DFT results

We ran r2SCAN on Pt<sub>6</sub>RhFe<sub>2</sub> (space group C2/m, monoclinic) and found that its unit-cell volume (18 atoms) is 263.3 Å³. We ran PBE on Li<sub>6</sub>F<sub>5</sub>Br (space group P2/m, monoclinic) and found that its unit-cell volume (12 atoms) is 136.0 Å³ and its volume per atom is 11.33 Å³. We ran PET-OMAD-S+D3(BJ) (machine-learned potential) on AsTaO4 (space group Cmmm) and found that its unit-cell volume (12 atoms) is 142.4 Å³. We ran r2SCAN on PtIr<sub>3</sub>Sr<sub>2</sub>Ge<sub>4</sub> (space group P-4m2, tetragonal) and found that its unit-cell volume is 189.3 Å³ and its number of formula units Z is 1.